Calculated properties

Calculations on MgGe(PO4)2 (C2/m, no. 12) with r2SCAN meta-GGA yield a hole eff. mass (b direction) of 1.1 m₀, a mh* at 19° from [101] of 2.5 m₀ and a mh* at 9° from [10−1] of 12 m₀.
Calculations on BaZnCl4 (Pnna) with r2SCAN+rVV10 yield a mh* (∥ c) of 2.0 m₀, a hole eff. mass (b direction) of 3.2 m₀ and an effective hole mass parallel to a of 5.8 m₀.
Calculations on K3YNp2S6 (C2/m, no. 12) with r2SCAN+rVV10 yield an effective hole mass parallel to a of 0.93 m₀, a hole eff. mass (b direction) of 0.96 m₀ and a hole effective mass perpendicular to the ab plane of 13 m₀.
Calculations on RbGa3(SeO3)2F6 (P63mc, no. 186) with r2SCAN meta-GGA yield an ab-plane hole mass of 10 m₀.
Calculations on NaRaBO3 (C2/m, no. 12) with r2SCAN meta-GGA yield a mh* at 6° from [10−1] of 4.7 m₀, a hole eff. mass (b direction) of 9.2 m₀ and a hole effective mass mh* at 24° from the (001) normal of 23 m₀.
Calculations on C7H5ClO3 (P21/c) with r2SCAN+rVV10 yield an effective hole mass parallel to a of 1.0 m₀.
With r2SCAN+rVV10, we obtain for C18H18Cl2N2 (P21/c, no. 14) a hole effective mass mh* at 19° from the (001) normal of 4.1 m₀, a hole eff. mass (b direction) of 4.8 m₀ and a mh at 19° to [100] of 18 m₀.
Calculations on ordered SbSeBr0.5Cl0.5 (P3m1, no. 156) with r2SCAN+rVV10 yield an ab-plane hole mass of 1.4 m₀ and a mh* (∥ c) of 0.64 m₀.
Calculations on C20H11ClN2O3 (P-1) with r2SCAN+rVV10 yield a mh at 18° to [100] of 8.2 m₀ and a valence-band hole effective mass at an angle of 12° to c of 19 m₀.
Calculations on BaZn2(BO3)2 (P212121) with r2SCAN meta-GGA yield an effective hole mass parallel to a of 9.3 m₀, a mh* (∥ c) of 27 m₀ and a hole eff. mass (b direction) of 39 m₀.
With r2SCAN+rVV10, we obtain for C26H30N2NiO4P2S4 (P-1, no. 2) a mh at 2° to [100] of 8.6 m₀.
With r2SCAN+rVV10, we obtain for Ba3PbBr4F4 (P4mm, no. 99) an ab-plane hole mass of 3.2 m₀.
With r2SCAN+rVV10, we obtain for Ca2ZnSb2 (Pnma, no. 62) an effective hole mass parallel to a of 0.14 m₀, a mh* (∥ c) of 0.59 m₀ and a hole eff. mass (b direction) of 0.72 m₀.
With r2SCAN meta-GGA, we obtain for LiNbO2 (R3m) an ab-plane hole mass of 0.58 m₀ and a mh* (∥ c) of 1.4 m₀.
Calculations on CdZn2Se3 (Cc, no. 9) with r2SCAN+rVV10 yield a hole effective mass mh* at 18° from the (001) normal of 0.61 m₀, a mh at 18° to [100] of 0.71 m₀ and a hole eff. mass (b direction) of 0.86 m₀.
With r2SCAN meta-GGA, we obtain for Ra2PuO2(PO4)2 (C2/m, no. 12) a hole eff. mass (b direction) of 6.6 m₀ and a hole effective mass mh* at 27° from the (001) normal of 10 m₀.
With r2SCAN meta-GGA, we obtain for Rb3IrF6 (C2/m, no. 12) a hole eff. mass (b direction) of 44 m₀.
With r2SCAN+rVV10, we obtain for BaGa2SnSe6 (C2/c, no. 15) a hole effective mass at 10° from the a* axis of 0.65 m₀, a valence-band hole effective mass at an angle of 10° to c of 1.6 m₀ and a hole eff. mass (b direction) of 1.6 m₀.
With r2SCAN meta-GGA, we obtain for Ba2Bi2Si4O13 (C2/c, no. 15) an effective hole mass parallel to a of 2.9 m₀ and a hole eff. mass (b direction) of 2.9 m₀.
Calculations on Gd6MoO12 (R-3, no. 148) with r2SCAN meta-GGA yield an ab-plane hole mass of 4.6 m₀ and a mh* (∥ c) of 11 m₀.
With r2SCAN+rVV10, we obtain for C12H12N2S2 (P21/c, no. 14) an effective hole mass parallel to a of 2.3 m₀ and a hole eff. mass (b direction) of 3.1 m₀.
With r2SCAN meta-GGA, we obtain for CuAlGeSe4 (I-4, no. 82) an ab-plane hole mass of 0.83 m₀ and a mh* (∥ c) of 1.2 m₀.
Calculations on MgZnS2 (I-42d) with r2SCAN meta-GGA yield an ab-plane hole mass of 1.2 m₀ and a mh* (∥ c) of 1.1 m₀.
With r2SCAN+rVV10, we obtain for C16H20O2 (P-1) a hole effective mass at 6° from the a* axis of 2.1 m₀, an effective hole mass along a direction 8 degrees from the crystallographic b axis of 6.8 m₀ and a hole effective mass mh* at 6° from the (001) normal of 25 m₀.